{"compound": "glassy SiZrOx (Si:Zr = 75:25)", "method": "r²SCAN with HSE06's shift", "remark": "a learned potential made the glass", "calculated Tauc gap [eV]": 5.93, "refractive index at 633 nm": 1.601}